{"formula": "trigonal Cd₂SeS", "sg": "P3m1", "case": "Cr_Cd center, site 1b at 1/3 2/3 0.48, in the growth that favours it most", "xc": "r²SCAN+rVV10 with HSE06 band edges", "defect formation energy at the valence band maximum (q = +2) [eV]": 0.13, "defect formation energy at the valence band maximum (q = +1) [eV]": 0.21, "defect formation energy at the valence band maximum (q = 0) [eV]": 1.13, "defect formation energy at the valence band maximum (q = -1) [eV]": 3.19}
{"formula": "orthorhombic ZnMgS₂", "sg": "Pmc2₁", "case": "Zn_Mg center, in the growth that favours it most", "xc": "r²SCAN with HSE06 band edges", "defect formation energy at the valence band maximum (q = +2) [eV]": 0.55, "defect formation energy at the valence band maximum (q = 0) [eV]": -0.01}
{"formula": "Cu2SiS3", "sg": "Cmc21", "case": "interstitial H, in the growth that favours it most", "xc": "r²SCAN with HSE06 band edges", "defect formation energy at the valence band maximum (q = +1) [eV]": 0.93, "defect formation energy at the valence band maximum (q = -1) [eV]": 2.78}
{"formula": "monoclinic FeSbSe", "sg": "P2₁/c", "case": "F_Se center, in the growth that favours it most", "xc": "r²SCAN with HSE06 band edges", "defect formation energy at the valence band maximum (q = +1) [eV]": 1.68, "defect formation energy at the valence band maximum (q = 0) [eV]": 2.12, "defect formation energy at the valence band maximum (q = -1) [eV]": 2.98, "defect formation energy at the valence band maximum (q = -3) [eV]": 5.74}
{"formula": "SrLaGa3O7", "sg": "Cmm2", "case": "Ga vacancy, site 4e at 0 0.36 0.54, in the growth that favours it most", "xc": "r²SCAN with HSE06 band edges", "defect formation energy at the valence band maximum (q = +3) [eV]": 1.04, "defect formation energy at the valence band maximum (q = +2) [eV]": 1.40, "defect formation energy at the valence band maximum (q = +1) [eV]": 2.38, "defect formation energy at the valence band maximum (q = 0) [eV]": 4.30, "defect formation energy at the valence band maximum (q = -1) [eV]": 6.42, "defect formation energy at the valence band maximum (q = -2) [eV]": 8.82}
{"formula": "orthorhombic Cu₆BaGe₂S₈", "sg": "Pbcm", "case": "Ba_Cu center, site 8e at 0.44 0.59 0.55, in the growth that favours it most", "xc": "r²SCAN with HSE06 band edges", "defect formation energy at the valence band maximum (q = +1) [eV]": 0.56, "defect formation energy at the valence band maximum (q = 0) [eV]": 2.30, "defect formation energy at the valence band maximum (q = -1) [eV]": 3.82}
{"formula": "SrMoO4", "sg": "P21/c", "case": "interstitial H, in the growth that favours it most", "xc": "r²SCAN with HSE06 band edges", "defect formation energy at the valence band maximum (q = +1) [eV]": -2.51, "defect formation energy at the valence band maximum (q = 0) [eV]": 1.79, "defect formation energy at the valence band maximum (q = -1) [eV]": 6.37}
{"formula": "monoclinic Cu₄Na₂S₃", "sg": "C2/m", "case": "V_S center, site 4i at 0.35 0 0.46, in the growth that favours it most", "xc": "r²SCAN with HSE06 band edges", "remark": "further charges may be stable", "defect formation energy at the valence band maximum (q = 0) [eV]": 1.60}
{"formula": "Cs2Ni3S4", "sg": "P63/mmc", "case": "Ba on Cs's site, in the growth that favours it most", "xc": "r²SCAN+rVV10 with HSE06 band edges", "remark": "further charges may be stable", "defect formation energy at the valence band maximum (q = +1) [eV]": -0.07}
{"formula": "orthorhombic GeAsSe", "sg": "Pnna", "case": "Br_Se center, in the growth that favours it most", "xc": "r²SCAN+rVV10 with HSE06 band edges", "remark": "further charges may be stable", "defect formation energy at the valence band maximum (q = +1) [eV]": 0.01, "defect formation energy at the valence band maximum (q = 0) [eV]": 1.52, "defect formation energy at the valence band maximum (q = -1) [eV]": 3.01}
{"formula": "zircon-type VYO₄", "case": "v_O center, in the growth that favours it most", "xc": "r²SCAN with HSE06 band edges", "remark": "further charges may be stable", "defect formation energy at the valence band maximum (q = +2) [eV]": -4.06, "defect formation energy at the valence band maximum (q = +1) [eV]": -1.19, "defect formation energy at the valence band maximum (q = 0) [eV]": 2.38}
{"formula": "monoclinic Ga₂BaGe₂O₈", "sg": "P2₁/c", "case": "V_Ba center, in the growth that favours it most", "xc": "r²SCAN with HSE06 band edges", "defect formation energy at the valence band maximum (q = +1) [eV]": 4.89, "defect formation energy at the valence band maximum (q = -1) [eV]": 6.72, "defect formation energy at the valence band maximum (q = -2) [eV]": 9.01}
{"formula": "half-Heusler PtDySb", "case": "O_Sb center, in the growth that favours it most", "xc": "r²SCAN with HSE06 band edges", "defect formation energy at the valence band maximum (q = +1) [eV]": 4.58, "defect formation energy at the valence band maximum (q = 0) [eV]": 4.20, "defect formation energy at the valence band maximum (q = -1) [eV]": 4.44, "defect formation energy at the valence band maximum (q = -2) [eV]": 5.36, "defect formation energy at the valence band maximum (q = -3) [eV]": 6.50}
{"formula": "Ge2SeS", "sg": "Pmc21", "case": "interstitial H, in the growth that favours it most", "xc": "r²SCAN+rVV10 with HSE06 band edges", "remark": "further charges may be stable", "defect formation energy at the valence band maximum (q = +1) [eV]": 0.85, "defect formation energy at the valence band maximum (q = -1) [eV]": 2.38}
{"formula": "ZnAl10O16", "sg": "R3m", "case": "interstitial H, in the growth that favours it most", "xc": "r²SCAN with HSE06 band edges", "remark": "further charges may be stable", "defect formation energy at the valence band maximum (q = +1) [eV]": -2.57, "defect formation energy at the valence band maximum (q = -1) [eV]": 7.37}
{"formula": "tetragonal AgBaTeF", "sg": "P4/nmm", "case": "Sr_Ag center, in the growth that favours it most", "xc": "r²SCAN+rVV10 with HSE06 band edges", "defect formation energy at the valence band maximum (q = +1) [eV]": 1.32, "defect formation energy at the valence band maximum (q = -1) [eV]": 5.50, "defect formation energy at the valence band maximum (q = -2) [eV]": 8.19, "defect formation energy at the valence band maximum (q = -3) [eV]": 10.84}